crystal & space group & functional & calculated absorption onset relative to the band gap [eV] & optical absorption edge at 10 μm⁻¹ (direct transitions only) [eV] & α at 589 nm (direct transitions only) [per μm] & ideal PCE at 0.5 μm absorber thickness (direct transitions only) [%] \\
\hline
C$_{6}$H$_{16}$Br$_{4}$N$_{2}$Pb & P2$_{1}$/c, No. 14 & r2SCAN shifted to the HSE06 gap with spin–orbit coupling & 0.00 & 3.53 & 0.00 & 10.8 \\
Cs2Ba2US6 & C2/m & r2SCAN+rVV10 shifted to the HSE06 gap & 0.36 & 2.89 & 0.00 & 6.8 \\